formula	space group	functional	result
Pt$_{12}$AgZn$_{3}$	P4/mmm	DFT (r2SCAN)	Pt–Pt nearest-neighbor distance 2.74 Å; nearest-neighbour Pt–Zn distance 2.74 Å; nearest-neighbour Pt–Ag distance 2.77 Å
BiInF$_{6}$	R$\bar{3}$	DFT (r2SCAN)	nearest-neighbour In–F distance 2.08 Å; nearest-neighbour Bi–F distance 2.27 Å
IrPt$_{8}$	I4/mmm	DFT (r2SCAN)	Pt–Pt nearest-neighbor distance 2.75 Å; nearest-neighbour Ir–Pt distance 2.76 Å
Rb$_{2}$KTlF$_{6}$	P2$_{1}$/c	DFT (r2SCAN)	nearest-neighbour Tl–F distance 2.17 Å; nearest-neighbour K–F distance 2.57 Å; nearest-neighbour Rb–F distance 2.81 Å
Mn$_{2}$CoNi$_{2}$PtAl$_{2}$	P$\bar{4}$m2	DFT (r2SCAN)	nearest-neighbour Mn–Co distance 2.48 Å; nearest-neighbour Mn–Ni distance 2.48 Å; nearest-neighbour Co–Al distance 2.50 Å; nearest-neighbour Ni–Al distance 2.50 Å; nearest-neighbour Pt–Al distance 2.58 Å
Mg$_{7}$SiN$_{6}$	Ibam	DFT (r2SCAN)	nearest-neighbour Si–N distance 1.75 Å; nearest-neighbour Mg–N distance 2.07 Å
Ni$_{3}$Ir$_{3}$Ga$_{2}$	Pmmm	DFT (r2SCAN)	Ni–Ni nearest-neighbor distance 2.51 Å; nearest-neighbour Ni–Ir distance 2.52 Å; nearest-neighbour Ir–Ga distance 2.53 Å
BaAuAs	P6$_{3}$/mmc	r2SCAN+rVV10	nearest-neighbour Au–As distance 2.63 Å; nearest-neighbour Ba–Au distance 3.47 Å